{"formula": "RbYSnTe3", "sg": "P2_1/m, No. 11", "case": "119Sn Mössbauer spectroscopy", "xc": "r2SCAN+rVV10", "Sn isomer shift relative to CaSnO3 or SnO2 [mm/s]": 2.83, "QS(Sn) [mm/s]": 0.74, "principal EFG component Vzz at the Sn site [×10²¹ V/m²]": -8.66, "electric field gradient asymmetry η at the tin nucleus": 0.42}